* tetragonal AgCrPd6 [P4/mmm]: r2SCAN mean Bader charge on chromium atoms 1.06 e, mean Bader charge on palladium atoms -0.20 e, mean Bader charge on silver atoms 0.14 e
* rhombohedral BaNi2Zn [R-3m]: r2SCAN mean Bader charge on barium atoms 1.13 e, mean Bader charge on nickel atoms -0.50 e, mean Bader charge on zinc atoms -0.13 e
* cubic FeP3 [Im-3]: r2SCAN mean Bader charge on iron atoms 0.45 e, mean Bader charge on phosphorus atoms -0.15 e
* monoclinic zirconium fluoride [C2/c]: r2SCAN mean Bader charge on zirconium atoms 2.95 e, mean Bader charge on fluorine atoms -0.74 e
* monoclinic KRbSe4Te [Cm]: r2SCAN+rVV10 mean Bader charge on rubidium atoms 0.79 e, mean Bader charge on potassium atoms 0.82 e, mean Bader charge on tellurium atoms 0.33 e, mean Bader charge on selenium atoms -0.49 e
* rhombohedral AgAuPd2 [R3m]: r2SCAN mean Bader charge on palladium atoms -0.03 e, mean Bader charge on silver atoms 0.15 e, mean Bader charge on gold atoms -0.09 e
* tetragonal DyGe2Mn2 [I4/mmm]: r2SCAN mean Bader charge on dysprosium atoms 1.61 e, mean Bader charge on manganese atoms 0.40 e, mean Bader charge on germanium atoms -1.20 e
* cubic Am2O7Ta2 [Fd-3m]: r2SCAN mean Bader charge on americium atoms 1.75 e, mean Bader charge on tantalum atoms 2.92 e, mean Bader charge on oxygen atoms -1.33 e
* trigonal In2TaTi3 [P-3m1]: r2SCAN mean Bader charge on titanium atoms 1.01 e, mean Bader charge on tantalum atoms -0.84 e, mean Bader charge on indium atoms -1.10 e
* TiFe2B4 [Immm]: r2SCAN mean Bader charge on titanium atoms 1.53 e, mean Bader charge on iron atoms 0.56 e, mean Bader charge on boron atoms -0.66 e
* cubic Cs9O3Tl4 [I23]: r2SCAN mean Bader charge on cesium atoms 0.70 e, mean Bader charge on thallium atoms -0.49 e, mean Bader charge on oxygen atoms -1.46 e
* monoclinic AcLiO4Te [P2_1/m]: r2SCAN mean Bader charge on lithium atoms 0.90 e, mean Bader charge on actinium atoms 2.30 e, mean Bader charge on tellurium atoms 2.29 e, mean Bader charge on oxygen atoms -1.37 e
* Ba4Sb6O19 [I23]: r2SCAN mean Bader charge on barium atoms 1.63 e, mean Bader charge on antimony atoms 3.07 e, mean Bader charge on oxygen atoms -1.31 e
* orthorhombic Ge2IrLa [Cmcm]: r2SCAN mean Bader charge on lanthanum atoms 1.59 e, mean Bader charge on iridium atoms -1.27 e, mean Bader charge on germanium atoms -0.16 e
* trigonal Ca2Pd6Sn [P-3m1]: r2SCAN mean Bader charge on calcium atoms 1.41 e, mean Bader charge on palladium atoms -0.56 e, mean Bader charge on tin atoms 0.55 e
* Pd4Pt2Au3 [C2/m]: r2SCAN mean Bader charge on palladium atoms 0.09 e, mean Bader charge on platinum atoms -0.10 e, mean Bader charge on gold atoms -0.06 e
* tetragonal Cr12Ga2Se24Zn3 [I-4m2]: r2SCAN mean Bader charge on zinc atoms 0.84 e, mean Bader charge on gallium atoms 1.10 e, mean Bader charge on chromium atoms 1.27 e, mean Bader charge on selenium atoms -0.83 e
* orthorhombic KMnSe3Zr [Cmcm]: r2SCAN+rVV10 mean Bader charge on potassium atoms 0.82 e, mean Bader charge on manganese atoms 0.91 e, mean Bader charge on zirconium atoms 1.86 e, mean Bader charge on selenium atoms -1.20 e
* FrPbAs [R3m]: r2SCAN+rVV10 mean Bader charge on francium atoms 0.68 e, mean Bader charge on lead atoms 0.23 e, mean Bader charge on arsenic atoms -0.91 e
* rhombohedral CaMn4S8 [R-3m]: r2SCAN mean Bader charge on calcium atoms 1.46 e, mean Bader charge on manganese atoms 1.34 e, mean Bader charge on sulfur atoms -0.85 e
* tetragonal BaCu2F8 [I422]: r2SCAN mean Bader charge on barium atoms 1.79 e, mean Bader charge on copper atoms 1.59 e, mean Bader charge on fluorine atoms -0.62 e
* Y5ZrIr6 [Cmmm]: r2SCAN mean Bader charge on yttrium atoms 1.69 e, mean Bader charge on zirconium atoms 1.77 e, mean Bader charge on iridium atoms -1.71 e
* tetragonal LaPd2SbSn [P4/nmm]: r2SCAN mean Bader charge on lanthanum atoms 1.60 e, mean Bader charge on palladium atoms -0.80 e, mean Bader charge on tin atoms 0.18 e, mean Bader charge on antimony atoms -0.19 e
* Sr2MgIrO6 [I4/m]: r2SCAN mean Bader charge on strontium atoms 1.64 e, mean Bader charge on magnesium atoms 1.77 e, mean Bader charge on iridium atoms 2.28 e, mean Bader charge on oxygen atoms -1.22 e